Calculations on RaNiF<sub>4</sub> (space group Cmc2<sub>1</sub>, #36) with r2SCAN+U yield a Ni-projected spin moment magnitude from a calculation with spin-orbit coupling of 1.72 μB.

With PET-OMat-S (machine-learned potential), we obtain for MgCuPtAl (space group F-43m, #216) a heat of formation of -0.6 eV per atom.

With DFT-HSE06, we obtain for Na6MgBr6Cl2 (space group Fm-3m) a computed band gap of 5.8 eV.

Calculations on Ba<sub>2</sub>MnS<sub>3</sub>(101) surface (space group Pnma, #62) (terminated by Ba over 2 S and BaS, from the bulk band edges) with r2SCAN+rVV10 yield a surface ionisation energy of 3.2 eV.

Calculations on cubic antiperovskite Ba<sub>3</sub>BiN with r2SCAN+rVV10 yield a shear modulus of elasticity of 29.8 GPa, an elastic modulus of 72.0 GPa, a ν of 0.21, a D<sub>calc</sub> of 6.30 g/cc, a bulk modulus under hydrostatic loading of 41.2 GPa and an elastic anisotropy (universal index) of 0.04.

Calculations on a P4<sub>2</sub>/n Zr<sub>3</sub>Ge(110)/R3m BaTiO<sub>3</sub>(11-20) Schottky contact with r2SCAN+rVV10 with HSE06 band edges (remark: this method failed a lab check: a barrier's change between two metals on one substrate) yield a Schottky barrier height for electrons of 0.23 eV and a Schottky barrier height for holes of 3.44 eV.

With DFT-r2SCAN, we obtain for Ca<sub>5</sub>B<sub>3</sub>O<sub>9</sub>F (space group Cm, #8) ([100], [010] shear strain component = +6.75%) a computed band gap of 4.9 eV.

Calculations on Zr<sub>3</sub>In (space group Pmmm, #47) with PET-OMat-S (machine-learned potential) yield a lowest zone-center optical phonon frequency (negative if imaginary) of 107.0 cm⁻¹.

Calculations on Sr7W4O19 (space group C2/m) with DFT-r2SCAN yield a shear modulus of elasticity of 51.7 GPa, an elastic modulus of 135 GPa, a ν of 0.30, a D<sub>calc</sub> of 6.91 g/cc, a bulk modulus under hydrostatic loading of 113 GPa and an elastic anisotropy (universal index) of 1.2.

With r2SCAN + SOC, we obtain for HgCd<sub>2</sub>Se<sub>3</sub> (space group Cc, #9) (remark: The undoped crystal's own electrons and holes change the coefficient by 10 μV/K or more up to 10¹⁸ per cm³ at 600 K and up to 10¹⁹ at 900 K, and the second set's often at heavier doping and lower temperature too. Those values, of which some even have their sign reversed, hang on the gap, and on giving electrons and holes the same relaxation time. r2SCAN usually makes a gap too narrow. HSE06 gives these bands a gap of 0.81 eV) an intrinsic S(300 K) along the σ<sub>max</sub> axis of -513 uV/K, an intrinsic S(600 K) along the σ<sub>max</sub> axis of -251 uV/K, an intrinsic S(900 K) along the σ<sub>max</sub> axis of -168 uV/K, an undoped Seebeck coefficient along the second-best conducting direction at 300 K of -518 uV/K, an undoped Seebeck coefficient along the second-best conducting direction at 600 K of -253 uV/K and an undoped Seebeck coefficient along the second-best conducting direction at 900 K of -169 uV/K.

With DFT-r2SCAN, we obtain for alpha-Li<sub>3</sub>Sb an electric field gradient (EFG) V<sub>zz</sub> at antimony nuclei of 3.24 ×10²¹ V/m², an EFG asymmetry parameter η at the Sb site of 0.00, a magnitude of e²qQ/h at the Sb site of 42.5 MHz and a highest-frequency Sb NQR line of 12.8 MHz.

Calculations on LiHTe (space group Pmc21) with LAK (remark: doubtful) yield an electron band mass of 0.46 m0.